Simulation summary

Calculations on a randomly mixed alloy of Pr0.75Y0.25VO3 (Pnma) with r2SCAN+U yield a formation energy from the elements of -3.21 eV atom⁻¹.
Calculations on Ir3Rh2Fe3 (Pmmm) with r2SCAN meta-GGA yield a bare plasma frequency ωpl of 4.71 eV, an rms Fermi velocity ⟨v_F²⟩^(1/2) of 3.55 ×10⁵ m/s, a ρ0λ product of 8.54 ×10⁻¹⁶ Ω m², a minimum plasma frequency of 4.22 eV, a max. plasma freq. of 5.10 eV and a ρλ product along the best axis of 7.54 ×10⁻¹⁶ Ω m².